Computed values

Q: What does DFT-r2SCAN give for cubic Ra2LuCmO6 (Fm-3m, No. 225)?
A: The spin-orbit-corrected formation energy per atom is -3.077 eV per atom and the total DOS at the Fermi energy calculated with SOC is 0.30 per eV per atom.